Crystal & Space group & Theory & Result \\
\hline
Ni3Ge2 & P-6m2, No. 187 & PBEsol & unit-cell volume (Z = 1) 63.32 Å³ \\
Sc5PBiAs3 & Imm2, No. 44 & PET-OMat-S (machine-learned potential) & unit cell volume (Z = 2) 431.8 Å³ \\
GaInO3 & Cm, No. 8 & PBEsol & unit cell volume 239.6 Å³; number of formula units Z 4 \\
Bi2SSe2 & C2/m, No. 12 & PBEsol & cell volume V 581.7 Å³; number of formula units Z 4 \\
La3Co2Sn3 & C2/m, No. 12 & r2SCAN & unit-cell volume 396.8 Å³; number of atoms in the cell 16; volume per atom 24.80 Å³ \\
CdBe4S3Te2 & Imm2 & PBEsol & unit-cell volume (Z = 2) 381.2 Å³ \\
MgFeInS4 & Imma, No. 74 & r2SCAN & unit cell volume 572.0 Å³; number of atoms in the cell 28; volume per atom 20.43 Å³ \\
Li5GaGe2O8 & Pc, No. 7 & r2SCAN & unit-cell volume (32 atoms) 336.6 Å³ \\
Ti4Mn3Pt & Pmmm, No. 47 & r2SCAN & unit cell volume 110.7 Å³; number of formula units Z 1 \\
Ca2Bi2Te5 & P-3m1, No. 164 & rev-vdW-DF2 & cell volume V 303.2 Å³; number of atoms in the cell 9; volume per atom 33.69 Å³ \\
Sc2InGaN4 & Cmmm, No. 65 & SevenNet-l3i5 (machine-learned potential) & cell volume 183.9 Å³; number of atoms in the cell 16 \\
Mg2TeS & R3m, No. 160 & r2SCAN+rVV10 & unit-cell volume (hexagonal axes) 330.8 Å³; number of formula units Z 3 \\